Simulation summary

- Fr₂KYI₆ (Fm3̄m): r2SCAN+rVV10 volume of the unit cell 1966 Å³, number of atoms in the cell 40
- Ca₆NiO₈ (Fm3̄m): DFT (r2SCAN) unit cell volume 819.0 Å³, number of atoms in the cell 60
- Rb₃Au₃Cl₈ (C2/c): r2SCAN+rVV10 unit cell volume (56 atoms) 1541 Å³
- Cd₅S₂Se₃ (R3̄m): DFT (LDA) unit cell volume (hexagonal axes) 627.5 Å³, number of formula units Z 3